Simulation summary

RbSrF3 (space group P4/mbm) was studied in r²SCAN, where its V<sub>zz</sub>(Rb) equals 6.23 ×10²¹ V/m², its Rb quadrupolar asymmetry parameter η<sub>Q</sub> equals 0.77, its magnitude of C<sub>Q</sub>(Rb) equals 20.1 MHz, its Rb NQR frequency ν<sub>NQR</sub> (highest line) equals 11.0 MHz, its V<sub>zz</sub>(Sr) equals 0.187 ×10²¹ V/m² and its Sr quadrupolar asymmetry parameter η<sub>Q</sub> equals 0.00.
Within r2SCAN + SOC, holes in the valence band of Mg<sub>4</sub>ZrN<sub>4</sub> (space group P-1, #2) is found to have a maximum power factor divided by relaxation time at room temperature of 10 ×10¹⁰ W/(m K² s), a maximum power factor divided by relaxation time at 600 K of 14 ×10¹⁰ W/(m K² s) and a maximum power factor divided by relaxation time at 900 K of 16 ×10¹⁰ W/(m K² s).
TaNb<sub>2</sub>Cr<sub>2</sub>Mo (space group Cmmm, #65) (+1.2% biaxial strain in the (010) plane) was studied in r²SCAN, where its volume per atom equals 15.6 Å3/atom.
Within r²SCAN, a neutral Cu vacancy in CuZn2AlSe4 (space group I-42m) (Cu-rich) is found to have an E<sub>f</sub> (unrelaxed) of 0.72 eV.
Th<sub>5</sub>Ge<sub>4</sub>As (space group I4/m, #87) was studied in r2SCAN+rVV10 (remark: 100% if the elements aren't told apart), where its percentage area of the main crystallographic form in the equilibrium habit equals 67 %.
Sr2MgPt2 (space group Immm) was studied in r²SCAN, where its computed electronic band gap equals 0.00 eV.
Within r2SCAN + SOC, conduction-band electrons in tristrontium diarsenide (Sr<sub>3</sub>As<sub>2</sub>) (space group Pnma, #62) is found to have a maximum power factor divided by relaxation time at room temperature of 9.1 ×10¹⁰ W/(m K² s), a maximum power factor divided by relaxation time at 600 K of 20 ×10¹⁰ W/(m K² s) and a maximum power factor divided by relaxation time at 900 K of 26 ×10¹⁰ W/(m K² s).
Within HSE06 + SOC, MgBe<sub>2</sub>P<sub>2</sub> (space group P-3m1, #164) is found to have an undoped Seebeck coefficient at 600 K in the density-of-states scattering model of -794 μV K⁻¹ and an undoped Seebeck coefficient at 900 K in the density-of-states scattering model of -570 μV K⁻¹.
K4SrP2S8 (space group Ibam) was studied in r2SCAN+rVV10, where its V<sub>zz</sub>(Sr) equals 1.59 ×10²¹ V/m², its Sr quadrupolar asymmetry parameter η<sub>Q</sub> equals 0.28, its magnitude of C<sub>Q</sub>(Sr) equals 11.7 MHz, its Sr NQR frequency ν<sub>NQR</sub> (highest line) equals 1.94 MHz, its V<sub>zz</sub>(P) equals 1.32 ×10²¹ V/m² and its P quadrupolar asymmetry parameter η<sub>Q</sub> equals 0.46.
Within r²SCAN, Ba<sub>2</sub>Au<sub>3</sub>Zn<sub>6</sub> (space group P-62m, #189) is found to have a V<sub>zz</sub>(Ba) of 2.01 ×10²¹ V/m², a Ba quadrupolar asymmetry parameter η<sub>Q</sub> of 0.00, a magnitude of C<sub>Q</sub>(Ba) of 11.5 MHz and a Ba NQR frequency ν<sub>NQR</sub> (highest line) of 5.74 MHz.
Sc<sub>2</sub>RuAu (space group P4/mmm, #123) was studied in r²SCAN (remark: metallic, and in good metals electrons carry most of the heat), where its Pugh's ductility index (B/G) equals 2.67, its longitudinal sound velocity v<sub>L</sub> equals 4.67 km s⁻¹, its transverse acoustic velocity equals 2.33 km s⁻¹, its average elastic wave velocity v<sub>m</sub> equals 2.62 km s⁻¹, its θ<sub>Debye</sub> equals 299 K and its κ<sub>min</sub> equals 0.76 W/(m·K).
Cu<sub>3</sub>AuZn<sub>6</sub> (space group P2<sub>1</sub>/m, #11) was studied in r²SCAN, where its product of resistivity and electron mean free path along the least favourable axis equals 11.6 ×10⁻¹⁶ Ω m².
Within r²SCAN, CuGa<sub>3</sub>P<sub>2</sub>Se<sub>2</sub> (space group P-4m2, #115) is found to have a NLO coefficient d<sub>powder</sub> of 49.5 pm/V, a maximum SHG coefficient d for parallel pump and harmonic polarizations of 67.6 pm/V and a Miller coefficient of 0.083 pm/V.
P4/nmm ZrSiS(001) on Ama2 Sr2GeSe4(100) was studied in r2SCAN+rVV10, where its shortest nearest-neighbour distance across the interface equals 3.02 Å and its interfacial dipole equals 0.62 eV.
Re<sub>2</sub>SeS<sub>3</sub> (space group P-1, #2) was studied in HSE06, where its computed smallest direct band-gap energy E<sub>g</sub>,dir equals 1.69 eV, its computed E<sub>g</sub> (with SOC) equals 1.48 eV and its computed smallest same-k valence-to-conduction gap with SOC equals 1.48 eV.
Within r2SCAN+rVV10, K2CrHf2Se6 (space group C2/m) is found to have a V<sub>zz</sub>(K) of -1.98 ×10²¹ V/m², a K quadrupolar asymmetry parameter η<sub>Q</sub> of 0.08, a magnitude of C<sub>Q</sub>(K) of 2.89 MHz, a K NQR frequency ν<sub>NQR</sub> (highest line) of 1.44 MHz, a V<sub>zz</sub>(Cr) of 7.01 ×10²¹ V/m² and a Cr quadrupolar asymmetry parameter η<sub>Q</sub> of 0.26.